With r2SCAN+rVV10, we obtain for TiCrC₂ (P6₃/mmc, hexagonal) a unit cell volume of 72.32 Å³, a number of formula units Z of 2 and a volume per atom of 9.040 Å³.

With DFT-r2SCAN, we obtain for ZrPt₅Si (P4/mmm, tetragonal) a unit cell volume (Z = 1) of 111.4 Å³.

With r2SCAN+rVV10, we obtain for CoSiTe₃ (R-3, rhombohedral) a unit cell volume (hexagonal axes) of 761.1 Å³ and a number of formula units Z of 6.

Calculations on Al₂Te₃ (R3, rhombohedral) with r2SCAN+rVV10 yield a unit cell volume (hexagonal axes) of 948.6 Å³ and a number of atoms in the cell of 30.

With DFT-HSE06, we obtain for ordered Sc₀.₂In₀.₄Ga₀.₄N (Imm2, orthorhombic) a unit cell volume (20 atoms) of 270.5 Å³ and a volume per atom of 13.53 Å³.

Calculations on ordered Ga₀.₇₅Al₀.₂₅P₀.₂₅As₀.₇₅ (P3m1, trigonal) with DFT-PBEsol yield a unit cell volume of 176.3 Å³ and a number of atoms in the cell of 8.

Calculations on Li₃ZnAl₂ (P2₁/m, monoclinic) with DFT-r2SCAN yield a unit cell volume (Z = 2) of 180.2 Å³ and a volume per atom of 15.02 Å³.

With DFT-PBEsol, we obtain for HfTi₄Mn (P-1, triclinic) a unit cell volume of 96.63 Å³, a number of formula units Z of 1 and a volume per atom of 16.11 Å³.

With PET-OMat-S (machine-learned potential), we obtain for alpha-Ga₂O₃ a unit cell volume (hexagonal axes) of 303.0 Å³ and a number of formula units Z of 6.

Calculations on antiperovskite Ba3SnO (Pm-3m) with r2SCANh+SOC yield a unit cell volume of 163.2 Å³ and a number of atoms in the cell of 5.

Calculations on Sc₃Au₂Al₄ (C2/m, monoclinic) with DFT-HSE06 yield a unit cell volume (18 atoms) of 333.6 Å³.

Calculations on Zr2NbPtS8 (Imm2) with r2SCAN+D3(BJ) yield a unit cell volume (Z = 2) of 501.7 Å³.

Calculations on ordered In₁.₅Al₀.₅NAs (R3m, rhombohedral) with PET-OMat-S (machine-learned potential) yield a unit cell volume (hexagonal axes) of 501.2 Å³, a number of atoms in the cell of 24 and a volume per atom of 20.88 Å³.

Calculations on TiInBr₆ (R-3, rhombohedral) with SevenNet-l3i5 (machine-learned potential) yield a unit cell volume (hexagonal axes) of 722.0 Å³ and a number of atoms in the cell of 24.

Calculations on ScHf2Zr4 (R-3m) with DFT-PBEsol yield a unit cell volume (hexagonal axes) of 469.5 Å³ and a number of atoms in the cell of 21.

Calculations on Fr2NaLuCl6 (Fm-3m) with r2SCAN+rVV10 yield a unit cell volume of 1197 Å³ and a number of atoms in the cell of 40.

Calculations on SnSO₄ (Pnma, orthorhombic) with DFT-PBEsol yield a unit cell volume (Z = 4) of 333.4 Å³.

With MACE-MPA-0 (machine-learned potential), we obtain for Ag₂O (Fm-3m, cubic) a unit cell volume (12 atoms) of 191.0 Å³.

With DFT-r2SCAN, we obtain for Sc₃Zr (Cmmm, orthorhombic) a unit cell volume (Z = 2) of 193.8 Å³ and a volume per atom of 24.22 Å³.

With r2SCAN+rVV10, we obtain for YICl₂ (Cmcm, orthorhombic) a unit cell volume (16 atoms) of 445.8 Å³.

Calculations on In₂ScN₃ (Cmc2₁, orthorhombic) with PET-OMat-S+D3(BJ) (machine-learned potential) yield a unit cell volume (Z = 4) of 365.9 Å³ and a volume per atom of 15.24 Å³.

Calculations on CrPS2 (C2/m) with DFT-r2SCAN yield a unit cell volume of 147.6 Å³, a number of atoms in the cell of 8 and a volume per atom of 18.45 Å³.

Calculations on ZnCo3Sb4O14 (P63) with r2SCAN+U yield a unit cell volume (44 atoms) of 564.5 Å³.

Calculations on Y₅Ir₄In (P4/mmm, tetragonal) with PET-OMAD-S (machine-learned potential) yield a unit cell volume (10 atoms) of 206.9 Å³.

With DFT-r2SCAN, we obtain for Mg₃In₄Ga (C2/m, monoclinic) a unit cell volume (Z = 2) of 375.5 Å³.

With DFT (LDA), we obtain for TiTa₅Al₂C₄ (P3m1, trigonal) a unit cell volume of 153.6 Å³ and a number of formula units Z of 1.

Calculations on C15 LaRh2 (Fd-3m) with DFT-r2SCAN yield a unit cell volume (24 atoms) of 449.5 Å³.

Calculations on CrRuO₄ (I4₁md, tetragonal) with r2SCANh yield a unit cell volume (Z = 4) of 243.8 Å³.

With HISS, we obtain for Mg₂Hg₄TeSSe₄ (C2/m, monoclinic) a unit cell volume (Z = 2) of 550.9 Å³ and a volume per atom of 22.95 Å³.

Calculations on BeOsPb (I4mm, tetragonal) with TM yield a unit cell volume of 93.24 Å³ and a number of formula units Z of 2.

With MACE-MPA-0 (machine-learned potential), we obtain for ordered ZrV₃Si₀.₅Ge₁.₅ (C2, monoclinic) a unit cell volume (24 atoms) of 371.5 Å³.

Calculations on RbMnBiTe (I4/mmm) with DFT-r2SCAN yield a unit cell volume of 556.6 Å³, a number of formula units Z of 4 and a volume per atom of 34.79 Å³.